orthorhombic Mo3ReS8 in Imm2, orthorhombic by LDA → volume of the unit cell (Z = 2) 401.2 Å³